Computed values

Calculations on F on O's site next to Y on Hf's site in HfO2 in Pca21 with DFT-r2SCAN yield a lowest energy found at a separation of 4.8 Å relative to the nearest-neighbor pair (charge state 0) of 0.23 eV and a lowest energy found at a separation of 4.94 Å relative to the nearest-neighbor pair (charge state 0) of 0.25 eV.